First-principles data

orthorhombic PbNi2SrO6 in Amm2, #38 / PBE+U / volume of the unit cell (20 atoms) 236.4 Å³
tetragonal Al3Au4CaSr2 in P-4m2, #115 / r²SCAN / volume of the unit cell 232.3 Å³ / number of formula units Z 1
orthorhombic InMg2 in Cmmm, #65 / r²SCAN / volume of the unit cell 268.8 Å³ / number of atoms in the cell 12
Zr2ZnAl3 in R-3m / HSE / volume of the unit cell (hexagonal axes) 312.0 Å³ / number of atoms in the cell 18 / volume per atom 17.34 Å³
monoclinic In2Al2P2AsSb in Pm, #6 / PET-OMat-S+D3(BJ) (machine-learned potential) / volume of the unit cell (8 atoms) 204.2 Å³ / volume per atom 25.52 Å³
monoclinic NbTaSb2O10 in Pm, #6 / PET-OMAD-S (machine-learned potential) / volume of the unit cell (14 atoms) 193.8 Å³
monoclinic InIO5 in C2/m, #12 / HSE06+D3 / volume of the unit cell (Z = 4) 397.0 Å³
tetragonal SnNiAg2 in P4/nmm, #129 / PET-OMat-S (machine-learned potential) / volume of the unit cell (8 atoms) 136.7 Å³
cubic PdFe3P in Pm-3m, #221 / rVV10 / volume of the unit cell 74.50 Å³ / number of formula units Z 1
tetragonal CrWV2Ta2 in P4mm, #99 / HSE12 / volume of the unit cell 89.21 Å³ / number of formula units Z 1 / volume per atom 14.87 Å³
rhombohedral BiCa4Sr12As3Te10 in R-3m, #166 / r2SCAN+rVV10 / volume of the unit cell (hexagonal axes, 180 atoms) 6385 Å³
tetragonal Al7MgBa2 in P-4m2, #115 / OFR2 / volume of the unit cell 238.3 Å³ / number of formula units Z 1
monoclinic Sn2NaAs2 in C2/m, #12 / r²SCAN / volume of the unit cell 260.2 Å³ / number of formula units Z 2
monoclinic NiMg5O6 in C2/m, #12 / GGA-PBEsol / volume of the unit cell (24 atoms) 222.0 Å³ / volume per atom 9.251 Å³
tetragonal Mg3TiZr2 in P4/mmm, #123 / r²SCAN / volume of the unit cell 125.0 Å³ / number of formula units Z 1 / volume per atom 20.84 Å³
triclinic Sn2BaAsN in P-1, #2 / r²SCAN / volume of the unit cell (80 atoms) 2688 Å³ / volume per atom 33.60 Å³
tetragonal Bi2AuPd5 in I4/mmm, #139 / r²SCAN / volume of the unit cell (16 atoms) 286.1 Å³
orthorhombic Ga2Tl2SeTe3 in Fmm2, #42 / PET-MAD-S 1.6 (machine-learned potential) / volume of the unit cell 978.3 Å³ / number of atoms in the cell 32
Cu4SnTe4 in P-4 / r2SCAN+rVV10 / volume of the unit cell 1834 Å³ / number of atoms in the cell 72
trigonal LiNaGeF6 in P312, #149 / PET-MAD-S 1.6 (machine-learned potential) / volume of the unit cell (9 atoms) 106.2 Å³ / volume per atom 11.81 Å³
tetragonal PdPbF4 in I4/mcm, #140 / optB86b-vdW / volume of the unit cell 379.2 Å³ / number of formula units Z 4
Fe3Zn in P-6m2 / r²SCAN / volume of the unit cell 42.60 Å³ / number of formula units Z 1 / volume per atom 10.65 Å³
hexagonal LuNaO2 in P63/mmc, #194 / PET-MAD-S 1.6 (machine-learned potential) / volume of the unit cell (8 atoms) 105.5 Å³
tetragonal VScSb in I4/mmm, #139 / HSE / volume of the unit cell 229.9 Å³ / number of atoms in the cell 12 / volume per atom 19.16 Å³
hexagonal Be3PtSc3Si2 in P-62m, #189 / r²SCAN / volume of the unit cell (9 atoms) 134.3 Å³
orthorhombic Al6NbTi in Cmmm, #65 / r2SCAN-L / volume of the unit cell 249.3 Å³ / number of atoms in the cell 16
monoclinic Sn2SSe in P21/m, #11 / LDA / volume of the unit cell 194.7 Å³ / number of formula units Z 2
orthorhombic Ti2NbHfN4 in Cmmm, #65 / GGA-PBEsol / volume of the unit cell 163.4 Å³ / number of atoms in the cell 16 / volume per atom 10.21 Å³
Ni3S2 in R32 / GGA-PBE / volume of the unit cell (hexagonal axes, 15 atoms) 203.7 Å³
tetragonal ZrCu2O4 in I41/a, #88 / r²SCAN / volume of the unit cell (Z = 4) 284.8 Å³
tetragonal Au2RhY in I4/mmm, #139 / HSE / volume of the unit cell (Z = 2) 144.8 Å³
ZnBrCl in I212121 / r2SCAN+rVV10 / volume of the unit cell 317.6 Å³ / number of atoms in the cell 12